First-principles data

r2SCAN gives monoclinic Li3H3I2ClBr3 (Cm, No. 8) a volume of the conventional unit cell of 621.5 Å³, a number of formula units Z of 2 and a volume per atom of 25.90 Å³.
PBEsol predicts that PbAl2ZrO6 (Imm2) has a unit cell volume (20 atoms) of 210.0 Å³.
PET-OMat-S (machine-learned potential) gives orthorhombic In4SbBi3 (Pmma, No. 51) a unit-cell volume of 494.9 Å³, a number of atoms in the cell of 16 and a volume per atom of 30.93 Å³.
PET-MAD-S 1.6 (machine-learned potential) gives tetragonal Hf3Nb2O10 (I4/mmm, No. 139) a volume of the conventional unit cell of 316.8 Å³ and a number of formula units Z of 2.
SevenNet-l3i5 (machine-learned potential) gives hexagonal zinc oxide (P6_3mc, No. 186) a unit cell volume of 148.8 Å³, a number of atoms in the cell of 12 and a volume per atom of 12.40 Å³.
HISS predicts that hexagonal AlP2 (P6/mmm, No. 191) has a unit-cell volume of 45.35 Å³ and a number of atoms in the cell of 3.
PET-OMat-S (machine-learned potential) predicts that rhombohedral germanium selenide (R3m, No. 160) has a cell volume (hexagonal axes, Z = 3) of 143.5 Å³ and a volume per atom of 23.91 Å³.
r2SCAN+D4 gives rhombohedral Li3BiSeBr4 (R3m, No. 160) a cell volume V (hexagonal axes) of 727.9 Å³ and a number of formula units Z of 3.
r2SCAN gives Fe3Ga5O12 (P-3m1) a unit cell volume (Z = 1) of 207.2 Å³ and a volume per atom of 10.36 Å³.
PBEsol gives cubic CuV2Se4 (Fd-3m, No. 227) a unit cell volume (56 atoms) of 1082 Å³.
r2SCAN+rVV10 predicts that monoclinic RbYHf2O6 (P2_1/c, No. 14) has a unit cell volume (40 atoms) of 563.2 Å³.
r2SCAN+rVV10 gives hexagonal sodium bismuthide (P6_3/mmc, No. 194) a volume of the unit cell of 231.4 Å³ and a number of atoms in the cell of 8.